{"compound": "VTa₂C₃", "space_group": "P3̄m1", "method": "r2SCAN", "volume [Å³ per atom]": 10.5}
{"compound": "Cs₃MnFe₂O₆", "space_group": "I4̄2d", "method": "r2SCAN+U", "density [g/cm³]": 5.02, "energy above competing phases [meV/atom]": 52}